Calculated properties

C12H19N3O2 (space group P-1) by r²SCAN+rVV10 -> bulk elastic modulus 12 GPa
Nb₃Cr₈Al (space group P3m1, #156) by r2SCAN -> modulus of hydrostatic compression 230 GPa
Sr₂ZnSi₃ (space group Fmmm, #69) by r2SCAN -> bulk elastic modulus 62 GPa
BaSi2O5 (space group Pnma), interstitial Ba, in the growth that favours it most by r²SCAN with HSE06 band edges (remark: further charges may be stable) -> formation energy at the VBM for charge state +2 -5.21 eV
Tb₃SbO₇ (space group Cmcm, #63) by r2SCAN -> principal EFG component Vzz at the Sb site 13.8 ×10²¹ V/m², Sb quadrupolar asymmetry parameter ηQ 0.32, magnitude of e²qQ/h at the Sb site 181 MHz, highest ν_NQR(Sb) 53.3 MHz
monoclinic ZrO2 (space group P21/c), N on O's site next to Ta on Zr's site by r2SCAN -> relative energy of the most stable configuration found at 3.88 Å separation (q = 0, closest pair set to zero) 0.32 eV, relative energy of the most stable configuration found at 4.05 Å separation (q = 0, closest pair set to zero) 0.33 eV, relative energy of the most stable configuration found at 4.27 Å separation (q = 0, closest pair set to zero) 0.33 eV, relative energy of the most stable configuration found at 4.4 Å separation (q = 0, closest pair set to zero) 0.34 eV, relative energy of the most stable configuration found at 4.47 Å separation (q = 0, closest pair set to zero) 0.32 eV, relative energy of the most stable configuration found at 4.52 Å separation (q = 0, closest pair set to zero) 0.26 eV
Nb₃Mo₂Fe (space group Cmmm, #65) by r2SCAN -> Bader volume averaged over Nb sites 15.1 Å^3, Bader volume averaged over Mo sites 18.1 Å^3, Bader volume averaged over Fe sites 15.2 Å^3
Ruddlesden-Popper barium orthoplumbate, conduction electrons by HSE06+SOC -> Seebeck coefficient α for a doping density of 1e+18/cm³ at room temperature -384 μV K⁻¹, Seebeck coefficient α for a doping density of 1e+19/cm³ at room temperature -195 μV K⁻¹, Seebeck coefficient α for a doping density of 1e+20/cm³ at room temperature -61 μV K⁻¹
Ga3ScO6 (space group R-3) by r2SCAN -> formation energy per atom -2.38 eV/atom
Mg₁₄GaSi (space group Amm2, #38) by r2SCAN -> formation energy per atom 0.02 eV/atom
Ba₆RhPdAu (space group P3̄1c, #163) by r2SCAN -> principal EFG component Vzz at the Pd site -1.54 ×10²¹ V/m², Pd quadrupolar asymmetry parameter ηQ 0.00, magnitude of e²qQ/h at the Pd site 24.5 MHz, highest ν_NQR(Pd) 7.36 MHz
BaMo₂O₂(P₂O₇)₂ (space group P2₁/c, #14) by r²SCAN+U -> average spin moment per Mo atom including induced moments 1 Bohr magnetons
HfZr₂Ru₃ (space group P4/mmm, #123), uniaxial strain ∥ [001]: -3% by MACE-MPA-0 (machine-learned potential) -> lowest zone-center optical phonon frequency (negative if imaginary) 72.08 cm⁻¹
ordered ScGa₀.₅Al₀.₅ (space group P4/mmm, #123) by r2SCAN -> Al quadrupolar asymmetry parameter ηQ 0.00, magnitude of e²qQ/h at the Al site 0.144 MHz, highest ν_NQR(Al) 0.043 MHz
brannerite PuTi₂O₆ by r²SCAN shifted to the HSE06 gap -> refractive index for 589 nm light polarised at an angle of 14° to the a-axis 2.25, index of refraction at 589 nm for light polarized 43° from the c-axis 2.26, index of refraction along b at a wavelength of 589 nm 2.29
Ca₈Bi₅P (space group I4̄, #82) by r²SCAN+rVV10 -> mean net atomic charge of Ca from Bader analysis 1.37 e, mean net atomic charge of Bi from Bader analysis -1.77 e, mean net atomic charge of P from Bader analysis -2.09 e
IrCuGa (space group P-6m2) by r2SCAN -> imaginary part of the interband dielectric function at 3 eV 8.0, imaginary part of the interband dielectric function at 5 eV 8.7
BaSrAs6 (space group Cm) by r²SCAN+rVV10 -> mean net atomic charge of Ba from Bader analysis 1.31 e, mean net atomic charge of Sr from Bader analysis 1.45 e, mean net atomic charge of As from Bader analysis -0.46 e
Sr8CoFe7O24 (space group Pm-3m) by r²SCAN+U -> partial DOS of Sr 4d states at EF per eV and Sr atom 0.002, partial DOS of Co 3d states at EF per eV and Co atom 0.11, partial DOS of Fe 3d states at EF per eV and Fe atom 0.11, partial DOS of O 2p states at EF per eV and O atom 0.14
Ti₃Ta₂Nb₂ (space group C2/m, #12) by r2SCAN -> real part of the dielectric function at 633 nm -4.3, imaginary part of the dielectric function at 633 nm 12
AgCoMnCl₆ (space group P3̄1c, #163) by r²SCAN+U -> n(Cl 3p) per atom summed over filled states 5.6, centre of gravity of the occupied Cl 3p states with respect to the Fermi energy -2.67 eV
BiGaAlSe₄ (space group P4/nnc, #126) by r²SCAN+rVV10 -> magnitude of e²qQ/h at the Ga site 6.88 MHz, highest ν_NQR(Ga) 3.48 MHz, principal EFG component Vzz at the Al site -0.60 ×10²¹ V/m², Al quadrupolar asymmetry parameter ηQ 0.00, magnitude of e²qQ/h at the Al site 2.14 MHz, highest ν_NQR(Al) 0.641 MHz
Sr₂Pt₄SbAs₃ (space group P4̄m2, #115) by r2SCAN -> DOS at EF with SOC 0.51 per eV per atom
CuZn₅ (space group Pmma, #51) by r2SCAN -> formation energy per atom -0.05 eV/atom
InGa3N2As2 (space group R3m), P substituting for N (next to 3 Ga and 1 In), 1 in 8 by r²SCAN+rVV10 (remark: doubtful) -> substitution energy E_sub -1.16 eV
ZrNbV₃Mo (space group R3m, #160) by r2SCAN -> formation energy per atom -0.06 eV/atom
TlMgMnCl₆ (space group P3̄, #147) by r²SCAN+U+rVV10 -> energy above the ground-state hull 47 meV per atom, ρ_calc 3.60 g cm⁻³, formation energy per atom including spin-orbit coupling -1.528 eV/atom
Ni₂V₃W(PO₄)₆ (space group P1, #1) by r²SCAN+U -> mean net atomic charge of Ni from Bader analysis 1.46 e, mean net atomic charge of V from Bader analysis 2.08 e, mean net atomic charge of W from Bader analysis 2.99 e, mean net atomic charge of P from Bader analysis 3.90 e, mean net atomic charge of O from Bader analysis -1.48 e
BaSm₂O₄ (space group Pnma, #62), absolute temperature 600 K by r2SCAN -> lattice thermal conductivity (κl) along [100] 1.7 W/(m·K), phonon thermal conductivity along b 3.2 W/(m·K), κph ∥ c 1.5 W/(m·K)
Rb₂Na₂SeS (space group P4mm, #99) by r²SCAN+rVV10 -> pressure derivative of the band gap 147 meV/GPa, computed hydrostatic deformation potential of the gap (dE_g/dlnV) -3.59 eV, computed volume deformation potential of the minimum direct band gap -3.82 eV, modulus of hydrostatic compression 24.4 GPa
SrZnF4 (space group I41/a), neutral Zn vacancy, Zn-rich by r2SCAN -> formation energy 9.05 eV
Nb₃Te₂Se₄ (space group P3m1, #156) by HSE06 -> computed electronic band gap 0.00 eV